Computed values

Compound & Symmetry & Functional & Reflectivity (450 nm) [%] & Reflectivity (550 nm) [%] & Reflectivity (633 nm) [%] & Reflectivity (650 nm) [%] \\
\hline
NiPt & P4/nmm & r²SCAN & 64 & 69 & 73 & 74 \\
BaNiZnGa2 & P4/mmm & r²SCAN & 56 & 60 & 58 & 57 \\
Zr2Pd & I4/mcm & r²SCAN & 55 & 61 & 64 & 63 \\
Yb5Ag3 & I4/mcm & r²SCAN & 64 & 66 & 66 & 66 \\
MgHf2Au6 & C2/m & r²SCAN & 48 & 47 & 47 & 47 \\
NbNi6Cu & P-6m2 & r²SCAN & 62 & 62 & 61 & 61 \\
Zr4SiC2S & P-6m2 & r²SCAN & 43 & 46 & 54 & 55 \\
MgIn6Ga2 & Immm & r²SCAN & 85 & 85 & 86 & 87 \\